Computed values

Task: estimate the rVV10 result for a sheet of silicon monoselenide [Cmc2_1] (2 layers).
Answer: cleavage energy 0.37 J/m²

Task: estimate the r2SCAN meta-GGA result for Cu2Y2O2SeS [P4mm].
Answer: highest polar longitudinal frequency 590 cm-1

Q: What does r2SCAN+rVV10 shifted to the HSE06 gap give for UGaI4 [C2/m]?
A: The refractive index at long wavelengths is 2.20, the electronic permittivity is 4.84, the refractive index at 589 nm is 2.22, the birefringence at long wavelengths is 0.133, the birefringence at 589 nm is 0.203 and the onset of direct absorption at 1 per μm is 1.80 eV.

Task: estimate the HSE06 hybrid DFT result for the Zn_Al-Zr_Al associate in α-aluminum(III) oxide [R-3c] (remark: Zn_Al–Zr_Al(-3) has rearranged away from the named sites; some electrons of Zn_Al–Zr_Al(-3) may be the host's own).
Answer: transition level above valence band (-1/-3) 7.89 eV and transition level below conduction band (-1/-3) 0.22 eV